Hg2Ni2OF6 (space group Fd-3m) was studied in r2SCAN+U and HSE06, where its clamped-ion dielectric permittivity ε(∞) equals 3.22, its ionic contribution to the dielectric constant equals 5.10, its refractive index equals 1.79, its optical birefringence equals 0.000, its R (below E_g) equals 0.081 and its electronic polarizability α_e equals 14.1 Å³ per formula unit.

the calcium zinc tungsten nitride Ca₂ZnWN₄ (space group No. 31) was studied in HSE06 hybrid DFT, where its clamped-ion dielectric permittivity ε(∞) equals 4.90, its refractive index equals 2.21, its optical birefringence equals 0.169, its R (below E_g) equals 0.143 and its electronic polarizability α_e equals 16.3 Å³ per formula unit.

Within r2SCANh, the cadmium titanium oxide Cd₂Ti₃O₈ (space group No. 186) is found to have a clamped-ion dielectric permittivity ε(∞) of 4.75, a frequency of the lowest Γ-point optical mode of -68 1/cm and a maximum zone-center phonon frequency with LO-TO splitting of 736 1/cm.

SrZrO3 (space group Pnma) was studied in HSE06 hybrid DFT, where its clamped-ion dielectric permittivity ε(∞) equals 4.01, its refractive index equals 2.00, its optical birefringence equals 0.008, its R (below E_g) equals 0.112 and its electronic polarizability α_e equals 8.31 Å³ per formula unit.

Within HSE06 hybrid DFT, the calcium magnesium cobalt fluoride CaMgCoF₆ (space group No. 163) is found to have a clamped-ion dielectric permittivity ε(∞) of 2.06, a refractive index of 1.44, an optical birefringence of 0.021, a R (below E_g) of 0.032 and an electronic polarizability α_e of 7.18 Å³ per formula unit.

Within HSE06 hybrid DFT, the magnesium mercury selenide MgHgSe₂ (space group No. 33) is found to have a clamped-ion dielectric permittivity ε(∞) of 6.01, a refractive index of 2.45, an optical birefringence of 0.028, a R (below E_g) of 0.177 and an electronic polarizability α_e of 16.4 Å³ per formula unit.

the lithium calcium iron nitride LiCa₂FeN₂ (space group No. 136) was studied in HSE06, on the structure from r2SCAN, where its clamped-ion dielectric permittivity ε(∞) equals 6.30.

Within DFT (PBEsol), bixbyite Sc₂O₃ is found to have a clamped-ion dielectric permittivity ε(∞) of 4.64. Experiment gives it an electronic permittivity of 4 (square of refractive index).

Within r2SCANh, Ra5Nb2O10 (space group Cmc21) is found to have a clamped-ion dielectric permittivity ε(∞) of 3.93, a frequency of the lowest Γ-point optical mode of -74 1/cm and a maximum zone-center phonon frequency with LO-TO splitting of 793 1/cm.

Within HSE06 hybrid DFT, the lutetium copper oxide LuCuO₂ (space group No. 194) is found to have a clamped-ion dielectric permittivity ε(∞) of 4.19, a refractive index of 2.05, an optical birefringence of 0.150, a R (below E_g) of 0.118 and an electronic polarizability α_e of 7.12 Å³ per formula unit.

Within HSE06 hybrid DFT, BaMnO(BO₃) (space group No. 62) is found to have a clamped-ion dielectric permittivity ε(∞) of 3.70, a refractive index of 1.92, an optical birefringence of 0.171, a R (below E_g) of 0.100 and an electronic polarizability α_e of 10.1 Å³ per formula unit.

Within HSE06 hybrid DFT, the rubidium manganese bromide RbMnBr₃ (space group No. 194) is found to have a clamped-ion dielectric permittivity ε(∞) of 3.18, a refractive index of 1.78, an optical birefringence of 0.049, a R (below E_g) of 0.079 and an electronic polarizability α_e of 15.4 Å³ per formula unit.